r²SCAN gives Pr2Ni2Sn (space group Immm) a density of 7.90 g/cm³, an energy above competing phases of 48 meV/atom and a states at Fermi level of 0.67 per eV per atom.
r2SCAN+rVV10 gives hexagonal CsErTe2 (space group #194) a density of 6.05 g/cm³ and an energy above competing phases of -83 meV/atom.
r2SCAN+rVV10 gives amorphous Si91Sr9 oxynitride with 60% N (remark: a learned potential made the glass) a density of 2.95 g/cm³.
HSE06 predicts that rhombohedral Rh4Sb4SeS3 (space group #146) has a density of 8.009 g/cm³, a mean distance to the nearest neighbour of 2.478 Å, a lattice constant a of 8.597 Å, a lattice constant c of 10.44 Å and a mean distance from the Rh site to its 6 nearest neighbours of 2.525 Å.
r²SCAN predicts that tetragonal ordered Sn0.5Si0.5O2 (space group #82) (at 10 gigapascals) has a density of 4.823 g/cm³, a mean distance to the nearest neighbour of 1.676 Å, a shortest distance from Sn to its first shell of neighbours of 1.937 Å, a longest distance from Sn to its first shell of neighbours of 1.937 Å and a change in volume of -32.34 %.
r²SCAN predicts that hexagonal Ti4InPbN2 (space group #187) has a density of 7.555 g/cm³, a mean distance to the nearest neighbour of 2.328 Å, a lattice constant a of 3.168 Å, a lattice constant c of 13.69 Å and a mean distance from the Pb site to its 12 nearest neighbours of 3.088 Å.
r²SCAN predicts that tetragonal Li2TeO4 (space group #91) has a density of 4.51 g/cm³, an energy above competing phases of -51 meV/atom and a cohesive energy of 4.08 eV/atom. As measured, it has a density of 4.48 g/cm³ (tetragonal, distorted inverse spinel, measured density).
r2SCAN+rVV10 predicts that AgGeTe glass (atomic ratio Ag:Ge:Te = 19:30:51) (remark: a learned potential made the glass) has a density of 6.20 g/cm³.
r²SCAN predicts that Ca2Ga(CN2)2N (space group Pmmn) has a density of 3.05 g/cm³, an energy above competing phases of 210 meV/atom and a cohesive energy of 5.36 eV/atom.
r2SCAN+rVV10 predicts that Al20.2Si16.5O63.3 glass (remark: a learned potential made the glass) has a density of 2.649 g/cm³, a Young's modulus of 97.641 GPa, a mean coordination of the cations of 4.188, a mean bond length of 1.716 Å and a formation energy of -3.050 eV/atom.
r2SCAN+rVV10 gives Al21.6B18.4O60 glass (remark: a learned potential made the glass) a density of 2.578 g/cm³, a Young's modulus of 93.940 GPa, a mean coordination of the cations of 3.904, a mean bond length of 1.653 Å and a formation energy of -2.884 eV/atom.
r²SCAN gives hexagonal Sc6RhTe2 (space group #189) a density of 5.26 g/cm³.
r2SCAN+rVV10 gives Si19.8Al8.8Y8.1O60.2N3.2 glass (remark: a learned potential made the glass) a density of 3.16 g/cm³.
r2SCAN+rVV10 gives amorphous Sb39Ge22Se39 (remark: a learned potential made the glass) a density of 5.286 g/cm³, a Young's modulus of 26.229 GPa, a mean coordination of 2.897, a mean bond length of 2.637 Å and a formation energy of -0.056 eV/atom.
r²SCAN predicts that La2Rh4Sb3As (space group P-4m2) has a density of 8.90 g/cm³.
r2SCAN+rVV10 predicts that tetragonal Ba2SeO5 (space group #107) has a density of 5.35 g/cm³, an energy above competing phases of 39 meV/atom and a cohesive energy of 4.80 eV/atom.
r²SCAN predicts that orthorhombic Pd2AuIn2 (space group #36) has a density of 11.74 g/cm³, an energy above competing phases of 30 meV/atom, a cohesive energy of 3.72 eV/atom and a states at Fermi level of 0.32 per eV per atom.
r2SCAN+rVV10 gives orthorhombic La5RhBi2 (space group #62) a density of 7.90 g/cm³, an energy above competing phases of -3 meV/atom, a cohesive energy of 4.92 eV/atom and a states at Fermi level of 0.80 per eV per atom.
PBEsol predicts that Ho5Tl4 (space group P63/mcm) has a density of 11.53 g/cm³, an energy above competing phases of -4 meV/atom and a states at Fermi level of 0.73 per eV per atom.
r²SCAN gives MgVF5 (space group C2/c) a density of 3.31 g/cm³, an energy above competing phases of 41 meV/atom and a cohesive energy of 5.01 eV/atom.
r2SCAN+rVV10 predicts that Sn23.6Al11.6O64.7 glass (remark: a learned potential made the glass) has a density of 5.832 g/cm³, a Young's modulus of 152.145 GPa, a mean coordination of the cations of 5.625, a mean bond length of 2.003 Å and a formation energy of -2.173 eV/atom.
r²SCAN predicts that orthorhombic Ti2PdSi2 (space group #71) has a density of 5.750 g/cm³, a mean distance to the nearest neighbour of 2.466 Å, a lattice constant a of 3.760 Å, a lattice constant b of 5.235 Å, a lattice constant c of 7.579 Å and a mean distance from the Ti site to its 15 nearest neighbours of 2.956 Å.
r²SCAN predicts that rhombohedral Pd4As3Se5 (space group #146) has a density of 7.40 g/cm³, an energy above competing phases of 15 meV/atom, a cohesive energy of 3.49 eV/atom and a states at Fermi level of 0.44 per eV per atom.
HSE06 predicts that monoclinic ordered Sc0.125Al0.875N (space group #8) has a density of 3.31 g/cm³ and an energy above competing phases of 84 meV/atom.
HSE06+D3 gives rhombohedral GeI3 (space group #148) a density of 4.035 g/cm³, a mean distance to the nearest neighbour of 2.500 Å, a lattice constant a of 7.424 Å, a lattice constant c of 23.45 Å and a mean distance from the Ge site to its 4 nearest neighbours of 2.500 Å.
r²SCAN gives orthorhombic Sr5Rh14B10 (space group #69) a density of 8.26 g/cm³, an energy above competing phases of -4 meV/atom, a cohesive energy of 5.68 eV/atom and a states at Fermi level of 0.18 per eV per atom.
r2SCAN+rVV10 gives Si22.3Al9.4Ti3.1O65.1 glass (remark: a learned potential made the glass) a density of 2.407 g/cm³, a Young's modulus of 66.861 GPa, a mean coordination of the cations of 4.094, a mean bond length of 1.683 Å and a formation energy of -3.017 eV/atom.
r²SCAN gives orthorhombic Mg3Pt5B (space group #26) a density of 13.28 g/cm³, an energy above competing phases of 40 meV/atom, a cohesive energy of 5.13 eV/atom and a states at Fermi level of 0.20 per eV per atom.
r²SCAN predicts that Y3SiS2 (space group Immm) has a density of 4.39 g/cm³, an energy above competing phases of -8 meV/atom, a cohesive energy of 5.70 eV/atom and a states at Fermi level of 0.26 per eV per atom.
r2SCAN+U gives monoclinic LaGdCuTiO6 (space group #11) a density of 6.90 g/cm³ and an energy above competing phases of 19 meV/atom.
r²SCAN predicts that rhombohedral Ge2Te3 (space group #166) has a density of 6.13 g/cm³, an energy above competing phases of 68 meV/atom, a cohesive energy of 2.90 eV/atom and a states at Fermi level of 0.56 per eV per atom.
r²SCAN predicts that orthorhombic ScHfAl (space group #65) has a density of 6.86 g/cm³, an energy above competing phases of 130 meV/atom, a cohesive energy of 4.89 eV/atom and a states at Fermi level of 0.84 per eV per atom.